Pb₂TeSe [P4/nmm, #129] was studied in DFT-PBEsol, where its unit cell volume equals 247.9 Å³ and its number of formula units Z equals 2.